First-principles data

Zr₃SnO₈ [C2/m] was studied in r2SCAN meta-GGA, where its conventional cell volume equals 305.3 Å³ and its number of atoms in the cell equals 24. Ag₄Cd₂InGa [Cmmm] was studied in r2SCAN meta-GGA, where its conventional cell volume equals 299.0 Å³, its number of formula units Z equals 2 and its volume per atom equals 18.68 Å³. Ba₂NiSi₃ [Pmm2] was studied in WC, where its cell volume (Z = 1) equals 144.0 Å³ and its volume per atom equals 24.00 Å³. SnV2O6 [P42/mnm] was studied in r2SCAN meta-GGA, where its cell volume V equals 189.5 Å³, its number of formula units Z equals 2 and its volume per atom equals 10.53 Å³. Within DFT (PBEsol), Cd₂SeTe [P3m1] is found to have a volume of the unit cell of 124.3 Å³ and a number of formula units Z of 1. YMnPdSi₂ [I4̄m2] was studied in DFT (PBEsol), where its volume of the conventional unit cell (10 atoms) equals 157.2 Å³. MgZnSe₂ [R3m] was studied in PET-OMat-S (machine-learned potential), where its volume of the unit cell (hexagonal axes, 12 atoms) equals 303.5 Å³ and its volume per atom equals 25.29 Å³. VCoB₃ [Cmcm] was studied in r2SCAN+rVV10, where its volume of the unit cell (Z = 4) equals 153.4 Å³. Within r2SCAN+rVV10, TlCuBrCl₂ [I4/mcm] is found to have a unit cell volume (Z = 4) of 478.4 Å³ and a volume per atom of 23.92 Å³. Within DFT-LDA, Ag2PbSnS4 [C2/m] is found to have a unit cell volume of 318.2 Å³ and a number of formula units Z of 2. V4MoAl [P4/mmm] was studied in r2SCAN meta-GGA, where its volume of the unit cell equals 83.39 Å³, its number of atoms in the cell equals 6 and its volume per atom equals 13.90 Å³. TiRh₄Al₅ [P4/mmm] was studied in DFT-LDA, where its unit cell volume equals 134.3 Å³ and its number of atoms in the cell equals 10. Within DFT (PBEsol), Cs2Cu2Cl2IBr [Amm2] is found to have a unit cell volume of 488.0 Å³ and a number of formula units Z of 2. Within r2SCAN+rVV10, LiAgGa2Te4 [I-4] is found to have a unit cell volume (16 atoms) of 475.8 Å³. C₂₁H₁₈O₇ [P1] was studied in r2SCAN+rVV10, where its unit cell volume equals 414.5 Å³ and its number of atoms in the cell equals 46. Within r2SCAN+D4, Bi₂Ge₃Te₆ [R3̄m] is found to have a conventional cell volume (hexagonal axes, Z = 3) of 1003 Å³. Within DFT (PBEsol), Sc₃Os₃Ge₂Si [P6̄2m] is found to have a volume of the unit cell (9 atoms) of 138.6 Å³. HoMgCd [P-62m] was studied in r2SCAN meta-GGA, where its cell volume V equals 220.4 Å³, its number of formula units Z equals 3 and its volume per atom equals 24.49 Å³. Within DFT (PBEsol), PbSnCdSe₃ [Imm2] is found to have a volume of the conventional unit cell of 309.3 Å³, a number of atoms in the cell of 12 and a volume per atom of 25.77 Å³. TiNbB2 [Amm2] was studied in r2SCAN meta-GGA, where its unit cell volume (8 atoms) equals 88.00 Å³ and its volume per atom equals 11.00 Å³. Within r2SCAN meta-GGA, KLiHfO₃ [Cmcm] is found to have a unit cell volume of 321.1 Å³ and a number of atoms in the cell of 24. LaTaO4 [Cmc21] was studied in r2SCAN meta-GGA, where its cell volume (Z = 4) equals 329.0 Å³. Sr2CaAl [P4/mmm] was studied in DFT (PBEsol), where its conventional cell volume equals 150.2 Å³ and its number of formula units Z equals 1. Within GFN1-xTB (tight binding), SnGe3 [P-6m2] is found to have a volume of the conventional unit cell of 210.8 Å³ and a number of atoms in the cell of 8.